Computed values

When AgBa2PdSb2 in P-6m2 is calculated with r2SCAN+rVV10, the DOS at E_F is 0.24 per eV per atom. When SrBi2In2O7 in R32 is calculated with MACE-MPA-0 (machine-learned potential), the formation energy per atom is -1.65 eV atom⁻¹. We ran LDA on a (100) thin film of InPd2Y2 (thickness ~8 Å, Ge replacing the outermost Pd atoms) and found that its WF is 3.36 eV. When Ba2Ga2Zn in C2/m is calculated with r2SCAN, the ε′(633 nm) is 3.9 and the imaginary part of the dielectric constant at a wavelength of 633 nm is 16. We ran r2SCAN+rVV10 shifted to the HSE06 gap on KNa2NbBr8 in P-1 and found that its calculated absorption onset energy minus bandgap is 0.09 eV, its direct absorption onset at α = 10 μm⁻¹ is 1.83 eV, its α_direct at λ = 589 nm is 24 per μm and its η_max of an ideal 0.5 μm thick solar cell (direct transitions only) is 27.4 %. We ran r2SCAN+rVV10 on LaNp2Te6Tl3 in C2/m and found that its avg. Bader charge (Tl) is 0.49 e, its avg. Bader charge (La) is 1.71 e, its avg. Bader charge (Np) is 1.65 e and its avg. Bader charge (Te) is -1.08 e. When silver-site lithium in silver selenite in P21/c (4e site (0.22, 0.75, 0.1), in equilibrium with the decomposition products of the host) is calculated with r2SCAN with HSE06 band edges, the charge-state 0 formation energy (E_F at the VB maximum) is 0.23 eV and the charge-state -2 formation energy (E_F at the VB maximum) is 6.42 eV. We ran r2SCAN+rVV10 on Cr4Sb2P3 in Pmn21 (remark: the magnetic order is undecided) and found that its largest atom-resolved magnetic moment is 3.19 μ_B, its abs(P(E_F)) is 27 % and its E(lowest non-FM order) − E(FM) is -52 meV per magnetic atom.